We ran r²SCAN on cubic lanthanum ruthenium sulfide La₄RuS₃ (Pm-3m, No. 221) and found that its volume of the unit cell (8 atoms) is 204.5 Å³ and its volume per atom is 25.56 Å³.

When dimorphite (As₄S₃) is calculated with optB88-vdW, the unit cell volume is 749.8 Å³ and the number of formula units Z is 4.

When Ba3GaTiN4 (C2/c) is calculated with r²SCAN, the unit-cell volume (72 atoms) is 1452 Å³ and the volume per atom is 20.17 Å³.

When orthorhombic bismuth gold oxide BiAuO₃ (Cmcm, No. 63) is calculated with r²SCAN, the volume of the unit cell (20 atoms) is 302.6 Å³.